Computed values

According to r²SCAN, Al₂Ti (I4₁/amd, #141) (T/K = 300) (remark: metallic, and in good metals electrons carry most of the heat; the lattice part leaves out scattering by electrons, so may be too high) has an electronic contribution to the thermal conductivity at 300 K (Wiedemann–Franz law) of 43 W m-1 K-1, a κph of 21 W m-1 K-1, a κL (isotopically pure) of 23 W m-1 K-1, a κL at 100 nm grain size of 15 W m-1 K-1, a thermal diffusivity of the lattice of 9.3 mm²/s, an isochoric heat capacity Cv of 2.30 MJ/(m³ K) and a heat-capacity-weighted anharmonic linewidth-to-frequency ratio in percent of 0.35.
At the r²SCAN level, Zr₃MgN (Pm3̄m, #221) (remark: metallic, and in good metals electrons carry most of the heat) shows an electronic contribution to the thermal conductivity at 300 K (Wiedemann–Franz law) of 22 W m-1 K-1, a B/G of 1.91, a speed of longitudinal sound waves of 6.34 km/s, a transverse acoustic velocity of 3.52 km/s, a Debye velocity of 3.92 km/s, a ΘD of 442 K and a glass limit of κ_lat of 1.1 W m-1 K-1.